Compound & Symmetry & Method & Remark & Result \\
\hline
CaMgAl4 & F-43m & mBEEF & - & unit cell volume 480.6 Å³; number of atoms in the cell 24 \\
Y3MgC & Pm-3m, cubic & DFT (r2SCAN) & - & unit cell volume (Z = 1) 124.2 Å³; volume per atom 24.85 Å³ \\
Rb2ZnSnO4 & Pca21, orthorhombic & DFT (r2SCAN) & - & unit cell volume 1149 Å³; number of formula units Z 8; volume per atom 17.95 Å³ \\
In3AlSb4 & Cm, monoclinic & PET-OMat-S+D3(BJ) (machine-learned potential) & - & unit cell volume 1070 Å³; number of formula units Z 4; volume per atom 33.42 Å³ \\
VZn2Ga & P4/mmm, tetragonal & BLYP & - & unit cell volume (Z = 1) 58.56 Å³ \\
potassium tetrafluoroborate & P-421c, tetragonal & DFT (r2SCAN) & - & unit cell volume (Z = 2) 172.1 Å³ \\
rhombohedral titanium trifluoride & - & DFT-PBEsol & - & unit cell volume (hexagonal axes, Z = 6) 355.9 Å³ \\
IrSnS & P21/c, monoclinic & DFT (r2SCAN) & - & unit cell volume (Z = 4) 226.5 Å³; volume per atom 18.87 Å³ \\
TiCrSe2 & P-3m1 & DFT-PBEsol & - & unit cell volume (Z = 1) 67.21 Å³; volume per atom 16.80 Å³ \\
B20 RuGe & P213, cubic & PET-MAD-S 1.6+D3(BJ) (machine-learned potential) & - & unit cell volume 113.4 Å³; number of atoms in the cell 8 \\
Rh3Pt & P4/mmm, tetragonal & DFT (r2SCAN) & - & unit cell volume (4 atoms) 56.63 Å³ \\
HfTe & P-6m2, hexagonal & DFT-PBEsol & doubtful: two programs disagree under PBEsol & unit cell volume 45.29 Å³; number of atoms in the cell 2; volume per atom 22.64 Å³ \\